First-principles data

rhombohedral Ca3 La4 O9 in No. 155; MACE-MPA-0 (machine-learned potential); unit cell volume (hexagonal axes): 856.9 Å³; number of formula units Z: 3
rhombohedral Al1 As2 Ga3 Sb2 in No. 160; GAM; cell volume (hexagonal axes): 673.1 Å³; number of formula units Z: 3
rhombohedral Cs1 Sc4 Si1 Te4 in No. 166; r2SCAN+rVV10; volume of the conventional unit cell (hexagonal axes): 836.1 Å³; number of atoms in the cell: 30; volume per atom: 27.87 Å³
orthorhombic Se8 Ta1 W3 in No. 25; GFN1-xTB (tight binding); unit cell volume: 222.3 Å³; number of atoms in the cell: 12
Fr4ZrTe4 in Fmm2; HSE; unit cell volume (Z = 4): 1962 Å³
Heusler Ni$_2$HfSn; r²SCAN; conventional cell volume (16 atoms): 241.4 Å³; volume per atom: 15.09 Å³
tetragonal Cu1 I2 K1 in No. 122; HSE12+SOC; cell volume: 598.6 Å³; number of atoms in the cell: 16; volume per atom: 37.41 Å³
rhombohedral Ge2 Pd1 Y1 in No. 166; r²SCAN; unit cell volume (hexagonal axes, 12 atoms): 230.8 Å³
orthorhombic Ag1 Bi2 Cu2 Ni3 in No. 25; SevenNet-0 (machine-learned potential); conventional cell volume: 133.0 Å³; number of formula units Z: 1
tetragonal Mg1 Ni2 Tb2 in No. 127; r²SCAN; volume of the conventional unit cell (Z = 2): 200.3 Å³
monoclinic C$_{12}$H$_8$CdI$_2$N$_4$O in No. 4; r2SCAN+rVV10; cell volume: 787.9 Å³; number of atoms in the cell: 56
CuSe3S6 in C2; GGA-PBE; unit cell volume (Z = 4): 1521 Å³
BeSiAs2 in P-4m2; r²SCAN; conventional cell volume (Z = 1): 75.68 Å³; volume per atom: 18.92 Å³
rhombohedral Li1 Mn1 S2 in No. 166; GGA-PBE (remark: not the ground state); cell volume V (hexagonal axes, Z = 3): 195.1 Å³; volume per atom: 16.26 Å³
monoclinic Li5 Ni1 O8 Si2 in No. 5; r2SCAN+U; conventional cell volume: 329.3 Å³; number of formula units Z: 2
B1 SrS; PET-MAD-S 1.6 (machine-learned potential); conventional cell volume (Z = 4): 221.2 Å³
HfPt2Pb in P4/mmm; HSE; unit cell volume (Z = 1): 75.86 Å³
rhombohedral Ca3 O6 Te1 in No. 148; HSE; unit cell volume (hexagonal axes): 399.3 Å³; number of atoms in the cell: 30
tetragonal Be1 F4 Fe1 in No. 141; r2SCAN+U; cell volume V: 249.8 Å³; number of formula units Z: 4
rhombohedral Co1 Ni1 O2 in No. 166; GGA-PBE; conventional cell volume (hexagonal axes): 116.9 Å³; number of formula units Z: 3; volume per atom: 9.741 Å³
cubic Fe2 Ta1 Ti1 in No. 225; r²SCAN; cell volume (Z = 4): 219.8 Å³; volume per atom: 13.74 Å³
Ta2Ni3Ge in P63/mmc; r²SCAN; volume of the unit cell (Z = 2): 158.4 Å³
Co2PtTiSi2 in P-4m2; rSCAN; volume of the unit cell: 85.48 Å³; number of atoms in the cell: 6
cubic Al1 H6 Lu1 in No. 225; PBEsol+D3(BJ); volume of the unit cell: 418.6 Å³; number of atoms in the cell: 32
NbWMoSi6 in Fmm2; rev-vdW-DF2; unit cell volume (36 atoms): 506.4 Å³
tetragonal Mo1 Pd1 Ti2 in No. 123; EAM (force field); volume of the conventional unit cell (Z = 1): 66.61 Å³; volume per atom: 16.65 Å³
hexagonal As1 Li1 Sr1 in No. 187; GGA-PBEsol; conventional cell volume (3 atoms): 70.34 Å³
Li2HPSe4 in P1; GGA-PBEsol; conventional cell volume: 166.2 Å³; number of atoms in the cell: 8; volume per atom: 20.78 Å³
tetragonal N2 Nb1 Ti1 in No. 123; GGA-PBE; cell volume: 41.29 Å³; number of formula units Z: 1
tetragonal La1 Pd1 Rh1 Sb2 in No. 129; r²SCAN; unit cell volume: 222.9 Å³; number of formula units Z: 2
orthorhombic Mn1 Si1 Zr1 in No. 62; GGA-PBEsol; cell volume V (Z = 4): 180.6 Å³
tetragonal Hf2 N5 Ti2 V1 in No. 139; GGA-PBEsol; unit cell volume: 202.2 Å³; number of atoms in the cell: 20